r2SCAN gives La₂MgRh₂ (space group No. 127) a resistivity × MFP, worst axis of 81.0 ×10⁻¹⁶ Ω m².

r2SCAN predicts that zinc selenide (ZnSe) (on the r2SCAN+rVV10 structure) has a high-frequency dielectric constant of 6.39. When it is measured, the electronic permittivity is 6.2 (zincblende, 300 K).

r2SCAN predicts that LiB₅O₇(OH)₂ (space group No. 14) has an energy above the hull (EAH) of 0.0 meV atom⁻¹, an E_coh per atom of 6.02 eV/atom and a calculated density of 2.03 g/cm^3.

r2SCAN with spin–orbit coupling predicts that antiperovskite Er₃AlC (remark: The undoped crystal's own electrons and holes change the coefficient by 10 μV/K or more up to 10²⁰ per cm³ at 300 K, up to 10²¹ at 600 K and up to 10²¹ at 900 K, and the second set's often at heavier doping and lower temperature too. Those values, of which some even have their sign reversed, hang on the overlap, and on giving electrons and holes the same relaxation time. r2SCAN can close a real gap. In the DFT code and without spin-orbit coupling, HSE06 gives these bands no gap) has a Seebeck coefficient α at 300 K without doping of -34 μV K⁻¹, a Seebeck coefficient α at 600 K without doping of -33 μV K⁻¹ and a Seebeck coefficient α at 900 K without doping of -29 μV K⁻¹.